Calculated properties

According to r²SCAN+U, BaCo2RuO5 in Cm has a M_tot per f.u. of 1.00 μ_B.

According to r²SCAN+U, CaBi2NiO6 in P21/c has a M_tot per f.u. of 0.00 μ_B.